monoclinic NiP2 by r²SCAN+D4 => conventional cell volume (12 atoms) 173.6 Å³
monoclinic Nb32Ge15B (Cm, #8) by r²SCAN => conventional cell volume (Z = 2) 1625 Å³, volume per atom 16.93 Å³
orthorhombic strontium scandium oxide (SrSc4O6) (Cmcm, #63) by r²SCAN => conventional cell volume 530.2 Å³, number of atoms in the cell 44
alpha-Sc by PBEsol => conventional cell volume (2 atoms) 47.27 Å³
C10H7Sb3 (P-1) by HSE06+D3 => conventional cell volume (40 atoms) 646.2 Å³
trigonal strontium rhodium oxide (SrRh2O6) (P-31m, #162) by r²SCAN => conventional cell volume 124.1 Å³, number of atoms in the cell 9, volume per atom 13.79 Å³
monoclinic palladium platinum silicide (PdPt3Si8) (C2/m, #12) by r²SCAN => conventional cell volume 382.7 Å³, number of formula units Z 2
trigonal Si2CGe (P3m1, #156) by PET-OMAD-S (machine-learned potential) => conventional cell volume (Z = 3) 179.3 Å³
tetragonal Sr6N2PSb (P4/mmm, #123) by PBEsol => conventional cell volume 262.0 Å³, number of atoms in the cell 10, volume per atom 26.20 Å³
orthorhombic magnesium mercury telluride (MgHgTe2) (Amm2, #38) by SOGGA => conventional cell volume 523.2 Å³, number of formula units Z 4
Sr2CdAgIn2 (Cm) by N12 => conventional cell volume (12 atoms) 333.4 Å³, volume per atom 27.78 Å³
orthorhombic Pd5Sn2 intermetallic (Ibam, #72) by r²SCAN+D3(BJ)-ATM => conventional cell volume (Z = 4) 464.8 Å³
monoclinic potassium lithium cadmium oxide (KLiCdO2) (C2/m, #12) by r²SCAN50+SOC => conventional cell volume (Z = 4) 295.1 Å³
CdZn (Fd-3m) by r²SCAN => conventional cell volume 293.8 Å³, number of formula units Z 8
monoclinic Mg2Pd3AuZn10 intermetallic (Cm, #8) by HSE06 => conventional cell volume (Z = 2) 500.9 Å³, volume per atom 15.65 Å³
monoclinic thallium niobium oxide (TlNbO4) (P2/c, #13) by HSE06 => conventional cell volume 152.4 Å³, number of formula units Z 2